CoGaNiTa [P4/nmm] / r2SCAN (remark: doubtful: it includes the strain energy of another functional's geometry) / energy per atom referenced to the F-43m atomic arrangement: -68.63 meV/atom